Calculated properties

maricite sodium nickel phosphate; r2SCAN+U; Néel temperature 17 K; magnetic ordering temperature in the mean-field approximation 21 K; paramagnetic Curie temperature θ$_p$ -21 K; magnon band width 5.4 meV; spin-wave velocity along the fastest direction 3.3 km/s; slowest spin-wave velocity v$_{sw}$ 2.6 km/s
La$_2$ScPt$_3$Si$_4$ in P$\bar{4}$m2, neutral Vac$_{\mathrm{La}}$ defect, 30-atom simulation cell; mBEEF; density of states within about 0.4 eV of the Fermi energy 0.461 states/eV per atom
PbCeCu2Cl8 in P-1; r2SCAN+rVV10; E$_f$ -1.52 eV/atom
ZnTl2SnAs4 in I-42m, on the lattice of ZnIn2SnAs4; GGA-PBEsol; min. optical phonon freq. at Γ (imag. as negative) 33.71 cm-1
Cu$_2$TiSe$_3$ in C2/m, self-localized hole; r²SCAN (remark: no self-trapped carrier was found); polaron binding energy 0.00 eV
Sr$_2$Lu$_2$AgAuS$_6$ in Amm2; r2SCAN+D4; effective mass of electrons 0.70 mₑ
CaGe4O9 in C2, holes; HSE06 with spin–orbit coupling (remark: The holes are so heavy that they may hop rather than move in bands, which the calculation assumes); Seebeck coefficient at 300 K and a carrier concentration of 1e+18 cm⁻³ 802 uV/K; Seebeck coefficient at 300 K and a carrier concentration of 1e+19 cm⁻³ 604 uV/K; Seebeck coefficient at 300 K and a carrier concentration of 1e+20 cm⁻³ 405 uV/K; Seebeck coefficient at 300 K and a carrier concentration of 1e+21 cm⁻³ 207 uV/K
Ca2In2S5, sheet, two layers, parallel, S over a deeper S; HSE06+D3; calculated E$_g$^dir 1.790 eV; binding energy per unit area between the two layers 0.197 J m⁻²
half-Heusler TaIrGe, at the lattice parameters of TaIrSi; B3PW91; calculated E$_g$^dir 2.894 eV
C13H13ClN2O in P-1; r2SCAN+rVV10 shifted to the HSE06 gap; 589 nm refractive index along an indicatrix axis inclined at 43° to b 1.56; refractive index at 589 nm at 40° to the c axis 2.22; index of refraction at 589 nm along a principal axis tilted 37° from a 2.28
NiPt$_6$I$_{14}$ in Cmce; r²SCAN; shear modulus μ 3 GPa; elastic modulus (E) 7 GPa
ordered SrSn$_{0.5}$Ge$_{0.5}$S$_2$ in Cm; DD-r2SCANH with spin-orbit coupling; calculated E$_{gap}$ 1.68 eV
Eu$_3$FeO$_6$ in Cmc2$_1$; r2SCAN+U; hole eff. mass (a direction) 1.7 mₑ; m*$_h$,b 6.0 mₑ; effective mass of holes in the c direction 7.9 mₑ
Sr$_2$Ag$_2$NiO$_2$Se$_2$ in I4/mmm; r²SCAN (remark: has imaginary modes); maximum imaginary frequency in the phonon spectrum (given as negative) -9 cm-1
Cr$_2$MnAuN in Pmm2; r²SCAN (remark: metallic, and in good metals electrons carry most of the heat); B/G ratio 1.65; longitudinal sound velocity v$_L$ 5.24 km/s; transverse sound velocity 3.03 km/s; mean sound speed 3.36 km/s; Debye temperature 426 K; lower limit of lattice thermal conductivity 1.1 W/m-K
PrCuIn in P$\bar{6}$2m; r²SCAN; √⟨u²⟩ per Cartesian component for Pr at 0 K 0.038 Å; √⟨u²⟩ per Cartesian component for Cu at 0 K 0.050 Å; √⟨u²⟩ per Cartesian component for In at 0 K 0.040 Å
sillenite-type Bi$_{12}$GeO$_{20}$(100)/β-TeO$_3$(01$\bar{1}$2) junction; r2SCAN+rVV10; work of separation per unit area 1.54 J m⁻²; shortest interatomic distance across the interface 1.84 Å; potential step due to the interface dipole -3.05 eV
Zr$_3$S$_5$Te in P31m, nanosheet, 1 monolayer; DFT-LDA; surface electron affinity χ 5.36 eV
PtGeTe in Pca21; r2SCAN+rVV10; shear modulus μ 74 GPa; elastic modulus (E) 186 GPa
BaSr4Cu2N4 in P4/ncc; r2SCAN with spin–orbit coupling; E$_g$ (r2SCAN+SOC) 0.07 eV
Ca$_2$PdAu$_3$In$_2$ in P3m1; r²SCAN; nearest-neighbour Pd–In distance 2.77 Å; nearest-neighbour Au–In distance 2.85 Å; nearest-neighbour Ca–Pd distance 3.00 Å; nearest-neighbour Ca–Au distance 3.04 Å
CaMg11Al in C2/m; r²SCAN; Ca 3d partial density of states at the Fermi level per eV per Ca atom 0.70; Al 3p partial density of states at the Fermi level per eV per Al atom 0.42
W2Mn3Si in R-3m; r²SCAN (remark: metallic, and in good metals electrons carry most of the heat); B/G ratio 1.60; longitudinal sound velocity v$_L$ 6.16 km/s; transverse sound velocity 3.60 km/s; mean sound speed 3.99 km/s; Debye temperature 509 K; lower limit of lattice thermal conductivity 1.4 W/m-K
NaYAs$_2$O$_7$ in C2; r²SCAN; E_above_hull 18 meV atom⁻¹; energy of cohesion 4.96 eV/atom; mass density 3.92 g/cm3